Computed values

[r2SCAN+rVV10] Co2NbMoS6 (space group P1): unit-cell volume = 326.2 Å³, number of formula units Z = 2
[vdW-DF2] bcc La: unit-cell volume = 82.91 Å³, number of atoms in the cell = 2
[r2SCAN] InAgGa2S4 (space group I4/m): unit-cell volume = 355.5 Å³, number of formula units Z = 2
[SCAN+rVV10] PdBaGe3 (space group #42): unit-cell volume = 423.3 Å³, number of formula units Z = 4
[r2SCAN] AgPt2Ni (space group #160): unit-cell volume (hexagonal axes, 12 atoms) = 177.6 Å³, volume per atom = 14.80 Å³
[r2SCAN] GaMnAu2 (space group #139): unit-cell volume (8 atoms) = 131.8 Å³
[CHGNet 0.3.0 (machine-learned potential)] WP2 (space group #36): unit-cell volume = 180.8 Å³, number of atoms in the cell = 12
[r2SCAN+rVV10] MoWTe4 (space group #187): unit-cell volume (6 atoms) = 154.8 Å³, volume per atom = 25.81 Å³
[PBE] MnTiF6 (space group R-3): unit-cell volume (hexagonal axes) = 378.0 Å³, number of formula units Z = 3
[SevenNet-l3i5 (machine-learned potential)] Cu3Fe (space group #123): unit-cell volume = 47.82 Å³, number of formula units Z = 1
[optPBE-vdW] TaV (space group #129): unit-cell volume (4 atoms) = 63.99 Å³
[CHGNet 0.3.0 (machine-learned potential)] VMgLiO4 (space group #63): unit-cell volume (28 atoms) = 314.7 Å³, volume per atom = 11.24 Å³
[HSE06] NaCsS (space group #129): unit-cell volume = 182.7 Å³, number of atoms in the cell = 6
[PBE] FeLiC2O6 (space group #155): unit-cell volume (hexagonal axes, 30 atoms) = 301.9 Å³, volume per atom = 10.06 Å³
[r2SCAN+rVV10] Fe2GeO4 (space group #227): unit-cell volume (56 atoms) = 584.1 Å³
[r2SCAN+rVV10] PdSiSeS2 (space group #12): unit-cell volume (20 atoms) = 434.6 Å³